Simulation summary

compound & symmetry & theory & remark & result \\
\hline
Pd3Fe & I4/mmm & MACE-MPA-0 (machine-learned potential) & - & unit cell volume 118.0 Å³; number of formula units Z 2 \\
triclinic Pd4Ge4Se3S & #1 & DFT (r2SCAN) & - & unit cell volume 220.6 Å³; number of formula units Z 1; volume per atom 18.38 Å³ \\
cubic LiScAl2 & #216 & DFT-PBE & - & unit cell volume (16 atoms) 274.2 Å³; volume per atom 17.14 Å³ \\
Cu7FeSn4Se4S8 & P1 & DFT (r2SCAN) & - & unit cell volume (24 atoms) 512.4 Å³; volume per atom 21.35 Å³ \\
BaZn2Bi2 & P4/nmm & DFT (r2SCAN) & - & unit cell volume 288.0 Å³; number of formula units Z 2 \\
orthorhombic Fe2Ni2O & #65 & DFT-PBEsol & - & unit cell volume (Z = 2) 105.7 Å³ \\
rhombohedral MgLa2GeO6 & #148 & DFT (LDA) & - & unit cell volume (hexagonal axes) 341.5 Å³; number of formula units Z 3 \\
monoclinic Cr3AgO8 & #12 & DFT-PBEsol & - & unit cell volume 314.7 Å³; number of formula units Z 2 \\
tetragonal Mn2FePb & #123 & DFT (r2SCAN) & doubtful & unit cell volume (4 atoms) 67.36 Å³ \\
triclinic Mo3O3Cl11 & #1 & r2SCAN+U+rVV10 & - & unit cell volume (17 atoms) 413.4 Å³ \\
PdCo3 & P-6m2 & MACE-MPA-0 (machine-learned potential) & - & unit cell volume 48.79 Å³; number of formula units Z 1; volume per atom 12.20 Å³ \\
hexagonal TlTaSe2 & #187 & r2SCAN+rVV10 & - & unit cell volume 98.00 Å³; number of atoms in the cell 4 \\
monoclinic La5V2O12 & #5 & r2SCAN+U & - & unit cell volume (38 atoms) 572.7 Å³; volume per atom 15.07 Å³ \\
tetragonal IrPdNi2Si2 & #99 & DFT (LDA) & - & unit cell volume 72.23 Å³; number of formula units Z 1; volume per atom 12.04 Å³ \\
Cs2AgSbCl6 double perovskite & - & PET-OMAD-S+D3(BJ) (machine-learned potential) & - & unit cell volume 1137 Å³; number of formula units Z 4 \\
YMg2 & P6/mmm & PET-MAD-S 1.6 (machine-learned potential) & - & unit cell volume 79.41 Å³; number of atoms in the cell 3 \\
tetragonal Ca3PBr2Cl & #123 & DFT-PBEsol & - & unit cell volume (7 atoms) 189.9 Å³; volume per atom 27.12 Å³ \\
monoclinic Si & #11 & PET-OMat-S (machine-learned potential) & - & unit cell volume 210.3 Å³; number of atoms in the cell 10 \\
SiO2 & P6222 & WC & - & unit cell volume (Z = 3) 124.9 Å³ \\
rhombohedral KBiS2 & #166 & DFT-PBE & - & unit cell volume (hexagonal axes) 333.9 Å³; number of formula units Z 3; volume per atom 27.83 Å³ \\
Rh10HfGe5 & Pm & hybrid DFT (HSE06) & - & unit cell volume (16 atoms) 226.7 Å³; volume per atom 14.17 Å³ \\
monoclinic Ag2HgSiSe2Te2 & #6 & PET-MAD-S 1.6 (machine-learned potential) & - & unit cell volume 457.2 Å³; number of atoms in the cell 16; volume per atom 28.57 Å³ \\
triclinic Dy12Ge5S28 & #1 & hybrid DFT (HSE06) & - & unit cell volume (Z = 1) 959.4 Å³ \\
monoclinic GeSi7 & #6 & MACE-MPA-0 (machine-learned potential) & - & unit cell volume 167.2 Å³; number of formula units Z 1; volume per atom 20.89 Å³ \\
trigonal Sc3C2Br & #164 & DFT (r2SCAN) & - & unit cell volume 94.80 Å³; number of atoms in the cell 6 \\
In3GaSb4 & P-43m & PET-OMAD-S (machine-learned potential) & - & unit cell volume 263.9 Å³; number of atoms in the cell 8 \\
orthorhombic BaO2 & #62 & DFT-PBEsol & - & unit cell volume (Z = 4) 193.1 Å³; volume per atom 16.09 Å³ \\
wurtzite AlP & - & DFT-PBEsol & - & unit cell volume 82.11 Å³; number of atoms in the cell 4 \\
monoclinic Pr3SbTe2 & #12 & r2SCAN+rVV10 & - & unit cell volume 786.7 Å³; number of atoms in the cell 24 \\
orthorhombic BaAg2Hg2S4 & #49 & r2SCAN+rVV10 & - & unit cell volume (18 atoms) 522.5 Å³ \\
orthorhombic RaVOF4 & #43 & r2SCAN+U & - & unit cell volume (Z = 16) 1683 Å³ \\
monoclinic PdSeS & #14 & DFT-PBEsol & doubtful & unit cell volume 241.2 Å³; number of formula units Z 4 \\